Simulation summary

monoclinic niobium diarsenide [C2/m], (100) biaxial strain, ε = -2%
functional: SevenNet-l3i5+D3(BJ) (machine-learned potential)
ΔE vs. the undeformed cell: 8.973 meV atom⁻¹
average of the two in-plane principal stresses (tension taken as positive): -4.108 GPa

tetragonal ordered Ge0.25Si0.75 [I-42d], +3% strain along the [100] axis, no transverse cell relaxation
functional: r2SCAN meta-GGA
ΔE vs. the undeformed cell: 9.021 meV atom⁻¹
uniaxial stress σ (positive in tension): 4.596 GPa

monoclinic intermetallic Rh7Sn3 [C2/m], ε_[010] = -3%, uniaxial
functional: MACE-MPA-0 (machine-learned potential)
ΔE vs. the undeformed cell: 5.915 meV atom⁻¹
uniaxial stress σ (positive in tension): -3.862 GPa

zinc selenide, [110], [001] shear strain component = +3.6%
functional: PET-OMat-S (machine-learned potential)
ΔE vs. the undeformed cell: 3.680 meV atom⁻¹
τ_shear: 1.371 GPa

TiFeNiAl [F-43m], +4.5% biaxial strain in the (001) plane
functional: PET-OMat-S (machine-learned potential)
ΔE vs. the undeformed cell: 31.34 meV atom⁻¹
average of the two in-plane principal stresses (tension taken as positive): 9.768 GPa

rhombohedral ordered TlGaSe1.5Te0.5 [R3m], (0001) biaxial strain, ε = +0.8%
functional: r2SCAN+D3(BJ)
ΔE vs. the undeformed cell: 0.940 meV atom⁻¹
average of the two in-plane principal stresses (tension taken as positive): 0.636 GPa

tetragonal intermetallic Ta2Ni3 [P4/nmm], (001) biaxial strain, ε = +0.5%
functional: SevenNet-l3i5 (machine-learned potential)
ΔE vs. the undeformed cell: 0.399 meV atom⁻¹
average of the two in-plane principal stresses (tension taken as positive): 0.861 GPa

monoclinic AuPS2 [Pm], (100) biaxial strain, ε = -1%
functional: rVV10
ΔE vs. the undeformed cell: 1.645 meV atom⁻¹
average of the two in-plane principal stresses (tension taken as positive): -1.174 GPa

chalcopyrite CuBS2, ε_[001] = +4.5%, uniaxial
functional: DFT (PBEsol)
ΔE vs. the undeformed cell: 10.20 meV atom⁻¹
uniaxial stress σ (positive in tension): 5.543 GPa

trigonal magnesium cadmium zinc oxide MgCdZnO3 [P-3m1], ε_[0001] = -1%, uniaxial
functional: DFT (PBEsol)
ΔE vs. the undeformed cell: 0.735 meV atom⁻¹
uniaxial stress σ (positive in tension): -2.204 GPa

K2UO4 [I4/mmm], +3% biaxial strain in the (100) plane
functional: MACE-MPA-0 (machine-learned potential)
ΔE vs. the undeformed cell: 11.76 meV atom⁻¹
average of the two in-plane principal stresses (tension taken as positive): 3.088 GPa

tetragonal magnesium boron nitride [P4/mmm], +2% strain along the [001] axis, no transverse cell relaxation
functional: vdW-DF3-opt1
ΔE vs. the undeformed cell: 3.095 meV atom⁻¹
uniaxial stress σ (positive in tension): 5.151 GPa

rock-salt ZnO [Fm-3m], -0.75% biaxial strain in the (110) plane
functional: DFT (PBEsol)
ΔE vs. the undeformed cell: 1.405 meV atom⁻¹
average of the two in-plane principal stresses (tension taken as positive): -2.261 GPa

β-mercury sulfide [F-43m], (001) biaxial strain, ε = +1.5%
functional: MS2
ΔE vs. the undeformed cell: 1.178 meV atom⁻¹
average of the two in-plane principal stresses (tension taken as positive): 0.529 GPa

Sb4Te3 [R-3m], -1.5% uniaxial strain along [11-20]
functional: r2SCAN+D4
ΔE vs. the undeformed cell: 1.122 meV atom⁻¹
uniaxial stress σ (positive in tension): -0.743 GPa

monoclinic HgCd5S3Te3 [Cm], biaxially strained by +1.6% in the (001) plane, cell otherwise fixed
functional: r2SCAN meta-GGA
remark: doubtful: two programs disagree under PBEsol
ΔE vs. the undeformed cell: 4.355 meV atom⁻¹

orthorhombic rubidium copper hafnium sulfide Rb2Cu2HfS4 [C222], ε_[001] = +3%, uniaxial
functional: r2SCAN meta-GGA
ΔE vs. the undeformed cell: 4.468 meV atom⁻¹
uniaxial stress σ (positive in tension): 1.941 GPa

trigonal SnGeSi [P-3m1], [11-20], [1-100] shear strain component = +5.4%
functional: HSE06 hybrid DFT
ΔE vs. the undeformed cell: 10.96 meV atom⁻¹
τ_shear: 2.526 GPa

tetragonal hafnium thorium chloride HfThCl8 [I-4m2], (110) biaxial strain, ε = +1.5%
functional: DFT (PBEsol)
ΔE vs. the undeformed cell: 1.749 meV atom⁻¹
average of the two in-plane principal stresses (tension taken as positive): 0.745 GPa

tetragonal SnSi6C [P-42m], (001) biaxial strain, ε = -1.2%
functional: GFN1-xTB (tight binding)
ΔE vs. the undeformed cell: 2.346 meV atom⁻¹
average of the two in-plane principal stresses (tension taken as positive): -1.595 GPa

tetragonal germanium disulfide [I-42d], (001) biaxial strain, ε = -1.5%
functional: DFT (PBEsol)
ΔE vs. the undeformed cell: 0.689 meV atom⁻¹
average of the two in-plane principal stresses (tension taken as positive): -0.190 GPa

tetragonal BeGeN2 [I-42d], (100) biaxial strain, ε = +0.8%
functional: PET-MAD-S 1.6 (machine-learned potential)
ΔE vs. the undeformed cell: 1.356 meV atom⁻¹
average of the two in-plane principal stresses (tension taken as positive): 2.855 GPa

trigonal silver aluminum selenide [P3m1], +1.5% strain along the [1-100] axis, no transverse cell relaxation
functional: revTPSS
ΔE vs. the undeformed cell: 1.461 meV atom⁻¹
uniaxial stress σ (positive in tension): 1.470 GPa

hexagonal ZnSrOTe [P63mc], biaxially strained by +1.5% in the (10-10) plane, cell otherwise fixed
functional: r2SCAN meta-GGA
ΔE vs. the undeformed cell: 3.640 meV atom⁻¹
average of the two in-plane principal stresses (tension taken as positive): 1.597 GPa